Computed values

According to PBEsol, Li7MgCu4Ge4 [No. 215] (wavelength: 633, thickness: 10) has a CIELAB red–green component of -5, a colour coordinate b* of -32, a chroma of 32, a total solar absorptance of a smooth, flat surface of 37 %, a daylight transmittance at a film thickness of 10 nm of 75 % and a width of the spectral range with hyperbolic behavior of 0.00 eV.